DFT results

Ta<sub>2</sub>CrB<sub>2</sub> (space group No. 127), (221) facet, non-spin-polarized
functional: r2SCAN+rVV10
surface energy σ: 4.28 J m⁻²

Y<sub>2</sub>TaS<sub>5</sub> (space group No. 62)
functional: r2SCAN+rVV10
calculated energy band gap: 0.00 eV

CeP<sub>2</sub>O<sub>6</sub>F<sub>2</sub> (space group No. 164)
functional: r2SCAN+rVV10
⟨q<sub>Bader</sub>⟩(Ce): 2.63 e
⟨q<sub>Bader</sub>⟩(P): 3.91 e
⟨q<sub>Bader</sub>⟩(O): -1.46 e
⟨q<sub>Bader</sub>⟩(F): -0.84 e

GeSb2S2Te2 (space group R3m)
functional: optB88-vdW
min. optical phonon freq. at Γ (imag. as negative): 28.50 cm-1